Computed values

Q: What does r2SCAN give for TaGe (P63/mmc)?
A: The cell volume (4 atoms) is 87.29 Å³ and the volume per atom is 21.82 Å³.

Task: estimate the PET-OMAD-S (machine-learned potential) result for BaCaGa (P-1).
Answer: cell volume 204.7 Å³ and number of formula units Z 2

Task: estimate the r2SCAN result for SnSe (Pmn2_1).
Answer: cell volume 118.4 Å³, number of formula units Z 2 and volume per atom 29.60 Å³

Q: What does HSEsol give for alpha-Li2IrO3?
A: The cell volume is 211.2 Å³, the number of atoms in the cell is 24 and the volume per atom is 8.800 Å³.

Task: estimate the PBEsol result for Be2CdZnTe2Se2 (Cm).
Answer: cell volume 373.3 Å³ and number of formula units Z 2

Q: What does SevenNet-0 (machine-learned potential) give for Sc2InN3 (P-3m1)?
A: The cell volume (6 atoms) is 71.25 Å³.

Q: What does r2SCAN+rVV10 give for AgSbTeSe (P4/mmm)?
A: The cell volume (Z = 1) is 101.6 Å³ and the volume per atom is 25.41 Å³.

Q: What does r2SCAN+rVV10 give for SrN (C2/m)?
A: The cell volume is 336.0 Å³ and the number of formula units Z is 8.

Task: estimate the HSE06 result for InGa3Al4Sb7As (P1).
Answer: cell volume 464.7 Å³ and number of atoms in the cell 16

Q: What does SCAN+rVV10 give for SiGeS4 (P21)?
A: The cell volume is 282.4 Å³ and the number of formula units Z is 2.

Task: estimate the r2SCAN result for VNi2Rh5 (Fmm2).
Answer: cell volume (32 atoms) 417.0 Å³

Task: estimate the vdW-DF result for IrTeBr (P3m1).
Answer: cell volume (3 atoms) 85.36 Å³